PET-OMAD-S (machine-learned potential) run on As2BaCaSr (space group Cmc2_1, #36) finished: cell volume V = 654.2 Å³, number of formula units Z = 4
PBEsol run on WAlO4 (space group C2/m) finished: conventional cell volume = 238.7 Å³, number of atoms in the cell = 24
SevenNet-l3i5 (machine-learned potential) run on Si5Sn7 (space group P3m1, #156) finished: cell volume (Z = 1) = 347.2 Å³
r²SCAN run on MgPd5Cu2 (space group I4/mmm) finished: unit cell volume = 227.2 Å³, number of atoms in the cell = 16